Simulation summary

[PET-OMat-S (machine-learned potential)] CrPt5 (Cmmm): cell volume V = 180.8 Å³, number of atoms in the cell = 12
[PET-MAD-S 1.6 (machine-learned potential)] CaRaSe2 (R-3m): cell volume V (hexagonal axes, Z = 3) = 394.0 Å³, volume per atom = 32.83 Å³
[HISS] GaNiPtCu (P4/nmm): volume of the unit cell (Z = 2) = 101.6 Å³
[r2SCAN] Pt2TiMg (Fm-3m): cell volume V = 250.1 Å³, number of atoms in the cell = 16, volume per atom = 15.63 Å³
[r2SCAN] chalcopyrite InCuTe2: conventional cell volume (16 atoms) = 485.0 Å³
[PBEsol] RuIn3 (P42/mnm): volume of the unit cell (16 atoms) = 352.8 Å³
[PBEsol] AgRu (R-3m): unit cell volume (hexagonal axes, 6 atoms) = 88.93 Å³
[r2SCAN+D3(BJ)] TeS (C2): cell volume (Z = 6) = 348.2 Å³
[Tersoff (force field)] Ge7Si3 (R3m): cell volume (hexagonal axes) = 654.1 Å³, number of formula units Z = 3
[r2SCAN+rVV10] Zn2RuRe2P3 (Pm): unit cell volume (16 atoms) = 232.0 Å³
[PBEsol] AgY (R-3m): conventional cell volume (hexagonal axes) = 137.4 Å³, number of atoms in the cell = 6
[PBE+U] Ni3Cr4LiO12 (Im-3): cell volume = 394.0 Å³, number of formula units Z = 2